ordered In<sub>0.2</sub>Ga<sub>0.8</sub>Sb (space group Imm2)
functional: GAM
calculated E<sub>g</sub>: 0.00 eV

tetragonal Fe<sub>3</sub>B (space group I-4)
functional: r²SCAN
remark: metallic, and in good metals electrons carry most of the heat
Pugh ratio (K/G): 2.00
longitudinal sound velocity: 6.51 km s⁻¹
shear wave velocity: 3.56 km s⁻¹
average sound speed v<sub>avg</sub>: 3.97 km s⁻¹
Debye temperature θ<sub>D</sub>: 551 K
minimum lattice thermal conductivity κ<sub>min</sub>: 1.6 W m⁻¹ K⁻¹

In3Te2Se2 (space group C2/m)
functional: r²SCAN+rVV10
per-atom electron population of the occupied In(5s) states: 1.2
occupied In 5s band centre relative to E<sub>F</sub>: -5.62 eV
per-atom electron population of the occupied In(5p) states: 1.6
per-atom electron population of the occupied Te(5s) states: 1.7
occupied Te 5s band centre relative to E<sub>F</sub>: -11.15 eV
per-atom electron population of the occupied Te(5p) states: 4.3

NaY(PO4)F (space group C2/m), Na vacancy
functional: r²SCAN with HSE06 band edges
remark: further charges may be stable
(0/-1) charge transition level above the VBM: 1.62 eV
(0/-1) charge transition level below the CBM: 5.90 eV

orthorhombic Ag<sub>2</sub>CrO<sub>4</sub>
functional: r²SCAN
NN Cr–O separation: 1.65 angstrom
NN Ag–O separation: 2.27 angstrom

ordered BeSiAs<sub>0.5</sub>P<sub>1.5</sub> (space group C2)
functional: r²SCAN
pressure dependence ∂ν<sub>i</sub>/∂P of the highest-frequency vibration: 8.8 cm-1/GPa
Grüneisen parameter of the highest-frequency mode: 1.42
min. Grüneisen γ (modes ≥ 50 cm-1): -0.51
bulk modulus B: 96 GPa

Cd4BeSe5 (space group I-4)
functional: r²SCAN+rVV10
volume: 25.6 Å³ per atom

(111) TiCoPtZn surface (space group F-43m), Zn-terminated, with Pt beneath and, on the other side, Co-terminated, with Ti beneath
functional: r²SCAN
γ<sub>avg</sub>: 2.32 J/m2
mean tensile surface stress τ (in-plane average): 0.1 N/m

(100) inverse Heusler Fe<sub>2</sub>NiSi surface, FeNi-terminated, with FeSi beneath
functional: r²SCAN
work function Φ: 4.04 eV

Mn<sub>2</sub>Pd<sub>3</sub>Sb (space group P-3m1)
functional: r²SCAN
ħω_p: 4.35 eV
root-mean-square Fermi velocity: 5.73 ×10⁵ m/s
interconnect figure of merit ρλ: 15.5 ×10⁻¹⁶ Ω m²
minimum plasma energy ħω_p: 3.71 eV
largest principal value of ω<sub>p</sub>: 4.63 eV
ρλ along the most favorable axis: 13.6 ×10⁻¹⁶ Ω m²

AcOsAl<sub>4</sub>Si<sub>2</sub> (space group P4/mmm)
functional: r²SCAN
λ<sub>dip</sub> (reflectance): 500 nm
reflectance at the dip: 48 %

VMoF<sub>6</sub> (space group R-3)
functional: HSE06
wavenumber of the lowest-lying optical phonon at the Brillouin zone centre (negative if imaginary): 101.7 cm⁻¹

rhombohedral KNbO<sub>3</sub>
functional: r²SCAN
wavenumber of the lowest-lying optical phonon at the Brillouin zone centre (negative if imaginary): 185.2 cm⁻¹
lattice thermal conductivity at 300 K, averaged over x, y and z: 9.423 W m⁻¹ K⁻¹
κ<sub>L</sub> (⊥ c, 300 K): 9.782 W m⁻¹ K⁻¹
phonon thermal conductivity along the c-axis at 300 K: 8.706 W m⁻¹ K⁻¹
lattice thermal conductivity (κ<sub>xx</sub> + κ<sub>yy</sub> + κ<sub>zz</sub>)/3 at 300 K with one isotope per element: 9.482 W m⁻¹ K⁻¹
experiment: KNbO3 (orthorhombic, Amm2): thermal conductivity = 4 W/(m K)

rutile TaO<sub>2</sub> (space group P4<sub>2</sub>/mnm)
functional: r²SCAN
450 nm reflectance: 36 %
550 nm reflectance: 36 %
633 nm reflectance: 36 %
650 nm reflectance: 36 %

Ba<sub>3</sub>SrNb<sub>2</sub>O<sub>9</sub> (space group P6<sub>3</sub>/m)
functional: r²SCAN
Pugh ratio (K/G): 2.32
longitudinal sound velocity: 5.05 km s⁻¹
shear wave velocity: 2.64 km s⁻¹
average sound speed v<sub>avg</sub>: 2.96 km s⁻¹
Debye temperature θ<sub>D</sub>: 346 K
minimum lattice thermal conductivity κ<sub>min</sub>: 0.89 W m⁻¹ K⁻¹

amorphous 80.2In<sub>2</sub>O<sub>3</sub>–19.8WO<sub>3</sub> (mol%)
functional: r²SCAN+rVV10
remark: a learned potential made the glass
300 K min. thermal conductivity (Cahill-Pohl): 0.83 W m⁻¹ K⁻¹
high-temperature amorphous limit of thermal conductivity (Cahill–Pohl): 0.92 W m⁻¹ K⁻¹
P-wave velocity V<sub>P</sub>: 4.65 km s⁻¹
shear wave speed: 2.30 km s⁻¹

Ca<sub>2</sub>PbBr<sub>6</sub> (space group C2/m)
functional: revTPSS
calculated minimum direct energy gap: 3.649 eV

Bi(HSeO<sub>3</sub>)(SeO<sub>3</sub>) (space group Cmc2<sub>1</sub>), hole carriers
functional: HSE06 with spin–orbit coupling
largest ratio of power factor to scattering time at 300 K: 7.9 ×10¹⁰ W/(m K² s)
largest ratio of power factor to scattering time at 600 K: 13 ×10¹⁰ W/(m K² s)
largest ratio of power factor to scattering time at 900 K: 15 ×10¹⁰ W/(m K² s)

In<sub>2</sub>GaBP<sub>4</sub> (space group Amm2)
functional: LDA
remark: doubtful: it includes the strain energy of another functional's geometry
total-energy difference E − E(ordered Pmm2): -19.17 meV/atom

Pd3NiSe8 (space group C2/m), sheet, 1 layer
functional: r²SCAN+D3(BJ)
cleavage energy E<sub>cl</sub>: 0.57 J/m2

LiGaSeS (space group I2<sub>1</sub>2<sub>1</sub>2<sub>1</sub>), biaxially strained by +0.75% in the (001) plane
functional: HSE06
remark: without LO-TO splitting
highest phonon wavenumber at q = 0 (without LO–TO splitting): 346 cm⁻¹

W<sub>3</sub>Mo<sub>4</sub> (space group Fmm2), -1.6% axial strain in the [001] direction
functional: MACE-MPA-0 (machine-learned potential)
volume: 15.7 Å³ per atom

ZnCdSe2 (space group R3m)
functional: PET-OMat-S+D3(BJ) (machine-learned potential)
shear modulus (VRH average): 19.29 GPa
Hill Young's modulus E<sub>H</sub>: 51.77 GPa
C<sub>11</sub>: 82.75 GPa
C<sub>12</sub>: 39.38 GPa
C<sub>13</sub>: 37.67 GPa
C<sub>33</sub>: 98.76 GPa

wurtzite ZnSe (space group P6<sub>3</sub>mc), biaxially strained by -3% in the (10-10) plane
functional: PBEsol
static dielectric constant: 9.7
experiment: unstrained ZnSe (phase not stated): static permittivity = 8.8 (linear extrapolation to 0 K from data above 100 K)

RbYbS<sub>2</sub> (space group R-3m)
functional: r²SCAN+rVV10
ρλ product along the least favorable axis: 640 ×10⁻¹⁶ Ω m²

Zr<sub>3</sub>NbPd<sub>12</sub> (space group P4/mmm)
functional: r²SCAN
N(E<sub>F</sub>): 0.39 per eV per atom

RbTlCaI<sub>4</sub> (space group I4mm)
functional: r²SCAN+rVV10
distance to the convex hull: 96 meV/atom
cohesive energy per atom: 3.01 eV/atom
D<sub>calc</sub>: 4.33 g/cm³
E<sub>form</sub> (SOC): -1.371 eV/atom

Ti4GeSiC2 (space group P-6m2)
functional: HSE06
remark: doubtful: it includes the strain energy of another functional's geometry
heat of formation: -0.93 eV/atom

a-LaNbO<sub>4</sub>–Si interface
functional: r²SCAN with hybrid band edges
remark: a learned potential made the glass; this method failed its lab check
ΔE<sub>c</sub> (barrier for electrons): 1.068 eV
ΔE<sub>v</sub> (barrier for holes): 3.179 eV

TiCuAg (space group P6/mmm)
functional: r²SCAN
volume: 15.1 Å³ per atom

Ba<sub>2</sub>CaH<sub>6</sub> (space group P-3m1)
functional: r²SCAN
electron DOS effective mass: 2.0 m₀
conduction band effective density of states N<sub>c</sub> at 300 K: 6.9e+19 per cm³
energy separation to the next conduction band: 0.53 eV
effective mass of holes: 0.48 m₀
density of states effective mass of holes: 0.81 m₀
effective density of states for holes at T = 300 K: 1.8e+19 per cm³

Ba<sub>4</sub>Rh<sub>2</sub>AgZn (space group P-6m2)
functional: r²SCAN+rVV10
per-atom electron population of the occupied Ba(5p) states: 6.0
occupied Ba 5p band centre relative to E<sub>F</sub>: -14.12 eV
per-atom electron population of the occupied Rh(4d) states: 9.0
occupied Rh 4d band centre relative to E<sub>F</sub>: -1.68 eV
per-atom electron population of the occupied Ag(4d) states: 9.8
occupied Ag 4d band centre relative to E<sub>F</sub>: -5.12 eV